| compound | symmetry | system | method | remark | result |
|---|---|---|---|---|---|
| double perovskite RuLa₂NaO₆ | - | at 300 K | r2SCAN meta-GGA | - | frequency ω at which the normalized cumulative κL of 100 nm grains reaches 50% 59 cm⁻¹; frequency ω at which the normalized cumulative κL of 100 nm grains reaches 90% 172 cm⁻¹ |
| VNi5Ir6 | Immm | 193Ir Mössbauer spectrum | r2SCAN meta-GGA | - | ⟨δ⟩ relative to Ir metal 0.75 mm/s |
| nickel dioxide (NiO₂) | Pbcn | - | r2SCAN meta-GGA | - | mean atomic volume 9 Å³ per atom |
| SnPb₂SrTe₃S | Pm | -1% uniaxial strain along [100] | r2SCAN meta-GGA | - | hole effective mass (harmonic mean over directions) 0.150 mₑ; strain-induced change in total energy 0.362 meV atom⁻¹; uniaxial stress (+ tensile, − compressive) -0.326 GPa |
| Zr₄ZnN₅ | P2/m | - | r2SCAN-L | - | density 5.95 g cm⁻³; DOS at the Fermi level 0.15 per eV per atom |
| NdTiO3 | Pnma | - | r2SCAN+U | - | net magnetic moment excluding 4f moments 1 μB per formula unit; non-4f contribution to the magnetisation 0.19 T |
| a-Ti₀.₆Hf₀.₄O₁.₇₁N₀.₁₉/4H-SiC | - | - | r2SCAN with hybrid band edges | a learned potential made the glass; this method failed a lab check: barrier for electrons | conduction-band edge of the insulator above that of the semiconductor -0.385 eV |
| trilithium heptaphosphide (Li₃P₇) | P2₁2₁2₁ | electron self-trapping | r2SCAN meta-GGA | - | trapping energy 0.13 eV; energy level below the conduction band minimum 1.24 eV; structural distortion energy ΔE_dist 1.11 eV |
| Zn₃K₂O₄ | C2/c | - | r2SCAN meta-GGA | - | potassium phonon band centre 136 cm⁻¹; zinc phonon band centre 185 cm⁻¹; oxygen phonon band centre 385 cm⁻¹ |
| PbTe(100) [Fm-3m]/CdP₂(010) [Pna2₁] | - | - | r2SCAN+rVV10 | - | ideal work of separation 0.50 J m-2; d_min (film–substrate) 2.79 Å; interfacial dipole 0.22 eV |
| NbLaBaO₅ | P4/nmm | - | r2SCAN+rVV10 | - | formation energy from the elements -3.4 eV per atom |
| UAg₃Ca₂Se₆ | C2/m | - | r2SCAN+rVV10 | - | modulus of the U atomic spin moment with SO coupling 1.28 Bohr magnetons |